AlB2-type MnB2
functional: HSE06
Debye temperature: 901 K
lab value: Debye temperature = 632 K (calorimetric, low-temperature specific heat)